GGA-PBEsol predicts that CdMn₂SnO₆ (space group P3̄m1, no. 164) has a volume of the conventional unit cell (10 atoms) of 117.7 Å³.

r2SCAN-L predicts that SrCaO₄ (space group C2, no. 5) has a conventional cell volume of 167.1 Å³ and a number of formula units Z of 2.

GGA-PBE gives Zr₃Ru₂Pd (space group P3̄m1, no. 164) a unit cell volume (Z = 1) of 107.5 Å³.

GGA-PBEsol predicts that Hg2SiTe4 (space group I-42m) has a volume of the conventional unit cell (Z = 2) of 462.6 Å³.

r²SCAN gives Fe₂Al₃ (space group I4/mmm, no. 139) a conventional cell volume of 120.7 Å³, a number of atoms in the cell of 10 and a volume per atom of 12.07 Å³.

PET-OMAD-S (machine-learned potential) gives TaNbW₂As₈ (space group Cm, no. 8) a unit cell volume of 413.4 Å³ and a number of formula units Z of 2.

DFT-LDA gives rock-salt SrO a volume of the conventional unit cell of 130.0 Å³ and a number of formula units Z of 4.

PET-OMAD-S (machine-learned potential) predicts that Ba₄SSe₃ (space group P4/mmm, no. 123) has a conventional cell volume of 275.9 Å³, a number of formula units Z of 1 and a volume per atom of 34.49 Å³.

DFT-LDA gives LaYSc2O6 (space group Cm) a unit cell volume (20 atoms) of 253.0 Å³.

r²SCAN predicts that Zr₃Fe₄Sn₄ (space group Pnma, no. 62) has a volume of the unit cell of 795.5 Å³ and a number of atoms in the cell of 44.

MACE-MPA-0 (machine-learned potential) predicts that AuCr₂MnO₄ (space group C2/m, no. 12) has a unit-cell volume of 200.0 Å³ and a number of atoms in the cell of 16.

r2SCAN+D3(BJ)-ATM predicts that SrBi₂ZrO₆ (space group R3, no. 146) has a unit-cell volume (hexagonal axes, 30 atoms) of 469.1 Å³ and a volume per atom of 15.64 Å³.

DFT-LDA gives hexagonal GaP a cell volume (Z = 2) of 78.81 Å³.

GGA-PBEsol gives LaGaO₃ (space group Pm3̄m, no. 221) a unit cell volume (5 atoms) of 57.79 Å³.

r²SCAN gives YVO₄ (space group I4₁/amd, no. 141) a unit-cell volume (24 atoms) of 319.4 Å³ and a volume per atom of 13.31 Å³.

PBE+D3(BJ) predicts that TiCl4 (space group P2/c) has a unit cell volume (Z = 2) of 247.9 Å³.

r²SCAN predicts that Gd2S3-type Sc2O3 (space group Pnma) has a volume of the unit cell (20 atoms) of 206.4 Å³.

r²SCAN predicts that HfPd4In3 (space group I4/mmm) has a unit-cell volume of 280.4 Å³ and a number of formula units Z of 2.

SevenNet-l3i5 (machine-learned potential) predicts that VCr₂MgB₄ (space group Pmmm, no. 47) has a unit cell volume (8 atoms) of 75.24 Å³.

r2SCAN+D3(BJ) predicts that AlTaSe4 (space group P2/m) has a unit-cell volume of 139.5 Å³ and a number of formula units Z of 1.

r2SCAN+rVV10 predicts that LiOsWO6 (space group Pbcn) has a unit cell volume (Z = 4) of 385.9 Å³.

r²SCAN predicts that Ca₃Sn₂PbHg₃O₆Cl₆ (space group Cm, no. 8) has a cell volume V of 861.7 Å³, a number of atoms in the cell of 42 and a volume per atom of 20.52 Å³.

PET-OMat-S+D3(BJ) (machine-learned potential) predicts that TeSe₁₁ (space group C2, no. 5) has a conventional cell volume of 617.8 Å³ and a number of formula units Z of 2.

optB88-vdW gives CdHfNbC (space group P2/m, no. 10) a unit cell volume of 134.4 Å³, a number of formula units Z of 2 and a volume per atom of 16.79 Å³.

MACE-MPA-0 (machine-learned potential) gives Ca₂HfZrSb₄ (space group P2/m, no. 10) a unit-cell volume of 225.1 Å³ and a number of atoms in the cell of 8.

r2SCAN+rVV10 gives BaGeF6 (space group R-3) a cell volume V (hexagonal axes) of 317.8 Å³ and a number of formula units Z of 3.

r2SCAN+U+rVV10 predicts that VI2 (space group Fd-3m) has a unit-cell volume (Z = 16) of 1560 Å³ and a volume per atom of 32.50 Å³.

r²SCAN predicts that LaMg₂Ga₂ (space group I4/mmm, no. 139) has a volume of the unit cell (10 atoms) of 229.0 Å³ and a volume per atom of 22.90 Å³.

r2SCAN+rVV10 predicts that PtCr₂O₈ (space group C2/m, no. 12) has a unit-cell volume (Z = 2) of 275.9 Å³.

GGA-PBEsol predicts that BaMg₂AsSb (space group P3m1, no. 156) has a unit cell volume (5 atoms) of 145.3 Å³.

r²SCAN gives NaHg2InO4 (space group C2/m) a unit-cell volume of 251.0 Å³ and a number of atoms in the cell of 16.

rev-vdW-DF2 predicts that SeS₂ (space group P3̄m1, no. 164) has a volume of the unit cell of 62.87 Å³ and a number of formula units Z of 1.